DFT results

formula & space group & case & theory & remark & result \\
\hline
CdTe & P6422 & Ag on Cd's site, in the growth that favours it most & r2SCAN+rVV10 with HSE06 band edges & - & formation energy at the VBM for charge state 0 0.74 eV; formation energy at the VBM for charge state -1 0.76 eV \\
FeAs2 & Pnnm & interstitial H, in the growth that favours it most & r2SCAN with HSE06 band edges & further charges may be stable & formation energy at the VBM for charge state +1 0.69 eV \\
F1 N1 Th1 & R-3m, #166 & S incorporated on the F sublattice, defect formation energy minimized over growth conditions & r2SCAN with HSE06 band edges & - & formation energy at the VBM for charge state 0 3.17 eV; formation energy at the VBM for charge state -1 3.21 eV \\
C17H16N2 & P-1 & O on N's site, site 2i at 0.17 0.87 0.19, in equilibrium with the phases into which the crystal would decompose & r2SCAN+rVV10 with HSE06 band edges & - & formation energy at the VBM for charge state +1 0.06 eV; formation energy at the VBM for charge state 0 0.98 eV; formation energy at the VBM for charge state -1 4.30 eV \\
Ir1 Sb1 Te1 & P2_13, #198 & Sb vacancy, defect formation energy minimized over growth conditions & r2SCAN with HSE06 band edges & further charges may be stable & formation energy at the VBM for charge state +1 2.67 eV; formation energy at the VBM for charge state 0 3.29 eV; formation energy at the VBM for charge state -1 4.32 eV \\
AgBiSCl2 & Cmcm & Ag on Bi's site, in the growth that favours it most & r2SCAN with HSE06 band edges & further charges may be stable & formation energy at the VBM for charge state 0 2.31 eV; formation energy at the VBM for charge state -1 2.31 eV; formation energy at the VBM for charge state -2 2.34 eV; formation energy at the VBM for charge state -3 4.96 eV; formation energy at the VBM for charge state -4 6.82 eV \\
Bi4 O7 & P-1, #2 & H interstitial defect, at the chemical potentials of the host's decomposition phases & r2SCAN with HSE06 band edges & further charges may be stable & formation energy at the VBM for charge state +1 -0.60 eV; formation energy at the VBM for charge state -1 1.98 eV \\
Be1 P4 Si2 Zn1 & I-4, #82 & Li incorporated on the Be sublattice, defect formation energy minimized over growth conditions & r2SCAN with HSE06 band edges & - & formation energy at the VBM for charge state 0 1.52 eV; formation energy at the VBM for charge state -1 1.59 eV \\
Ge1 Mg1 Te2 & R-3m, #166 & Al incorporated on the Mg sublattice, defect formation energy minimized over growth conditions & r2SCAN+rVV10 with HSE06 band edges & further charges may be stable & formation energy at the VBM for charge state +1 0.20 eV; formation energy at the VBM for charge state -1 0.97 eV \\
MgZnS2 & Pmc21 & Zn vacancy, in the growth that favours it most & r2SCAN with HSE06 band edges & further charges may be stable & formation energy at the VBM for charge state +4 1.42 eV; formation energy at the VBM for charge state +3 0.98 eV; formation energy at the VBM for charge state +2 1.27 eV; formation energy at the VBM for charge state 0 2.87 eV; formation energy at the VBM for charge state -1 3.77 eV; formation energy at the VBM for charge state -2 5.67 eV \\
Ag2SiSe3 & P21/c & interstitial Si, in the growth that favours it most & r2SCAN with HSE06 band edges & further charges may be stable & formation energy at the VBM for charge state +3 1.51 eV; formation energy at the VBM for charge state +2 1.21 eV; formation energy at the VBM for charge state +1 1.80 eV; formation energy at the VBM for charge state 0 2.37 eV; formation energy at the VBM for charge state -1 3.83 eV \\
α-Sr3(PO4)2 & - & H interstitial defect, defect formation energy minimized over growth conditions & r2SCAN with HSE06 band edges & - & formation energy at the VBM for charge state +1 -2.03 eV; formation energy at the VBM for charge state -1 7.54 eV \\
F6 Pt1 Zn1 & R-3, #148 & Co incorporated on the Zn sublattice, defect formation energy minimized over growth conditions & r2SCAN with HSE06 band edges & further charges may be stable & formation energy at the VBM for charge state +1 -1.39 eV; formation energy at the VBM for charge state 0 -0.10 eV \\
Ag3 P1 Se4 & Pmn2_1, #31 & Se vacancy, 2a site (0, 0.06, 0.57), most favorable growth conditions for the defect & r2SCAN with HSE06 band edges & further charges may be stable & formation energy at the VBM for charge state 0 1.15 eV \\
ordered Mg0.5Hg0.5S & P3m1, #156 & antisite Mg on the Hg sublattice, defect formation energy minimized over growth conditions & r2SCAN with HSE06 band edges & - & formation energy at the VBM for charge state +2 0.11 eV; formation energy at the VBM for charge state 0 -0.10 eV \\
Bi1 Rh1 S1 & P2_13, #198 & O incorporated on the S sublattice, defect formation energy minimized over growth conditions & r2SCAN with HSE06 band edges & further charges may be stable & formation energy at the VBM for charge state 0 1.22 eV \\
β-SrHfS3 & - & H interstitial defect, defect formation energy minimized over growth conditions & r2SCAN with HSE06 band edges & - & formation energy at the VBM for charge state +1 -0.28 eV; formation energy at the VBM for charge state -1 4.03 eV \\
powellite (CaMoO4) & - & Cl incorporated on the O sublattice, defect formation energy minimized over growth conditions & r2SCAN with HSE06 band edges & further charges may be stable & formation energy at the VBM for charge state +1 -1.20 eV; formation energy at the VBM for charge state 0 2.03 eV \\
beta-InSe & P6_3/mmc, #194 & N incorporated on the Se sublattice, defect formation energy minimized over growth conditions & r2SCAN+rVV10 with HSE06 band edges & - & formation energy at the VBM for charge state +1 3.32 eV; formation energy at the VBM for charge state 0 2.53 eV; formation energy at the VBM for charge state -1 2.93 eV \\
AgBSe2 & I-42d & As on Se's site, in the growth that favours it most & r2SCAN with HSE06 band edges & - & formation energy at the VBM for charge state +1 1.47 eV; formation energy at the VBM for charge state 0 1.35 eV; formation energy at the VBM for charge state -1 2.30 eV \\
BaZr4(PO4)6 & R-3 & O vacancy, site 18f at -0.02 0.18 0.8, in the growth that favours it most & r2SCAN with HSE06 band edges & - & formation energy at the VBM for charge state +2 -4.01 eV; formation energy at the VBM for charge state +1 -1.10 eV; formation energy at the VBM for charge state 0 1.40 eV; formation energy at the VBM for charge state -1 7.00 eV; formation energy at the VBM for charge state -2 13.69 eV \\
Al2 C1 S1 & P-4m2, #115 & Fe incorporated on the Al sublattice, defect formation energy minimized over growth conditions & r2SCAN with HSE06 band edges & - & formation energy at the VBM for charge state +3 2.26 eV; formation energy at the VBM for charge state +2 1.27 eV; formation energy at the VBM for charge state +1 1.41 eV; formation energy at the VBM for charge state 0 2.21 eV; formation energy at the VBM for charge state -1 3.77 eV \\
gamma-BiB3O6 & - & O interstitial, defect formation energy minimized over growth conditions & r2SCAN with HSE06 band edges & further charges may be stable & formation energy at the VBM for charge state +1 1.96 eV; formation energy at the VBM for charge state 0 2.94 eV; formation energy at the VBM for charge state -1 6.12 eV; formation energy at the VBM for charge state -2 8.78 eV \\
As2 Ba1 O8 Zn2 & P2_1/c, #14 & Ba vacancy, defect formation energy minimized over growth conditions & r2SCAN with HSE06 band edges & - & formation energy at the VBM for charge state +1 4.03 eV; formation energy at the VBM for charge state -1 5.52 eV; formation energy at the VBM for charge state -2 7.65 eV \\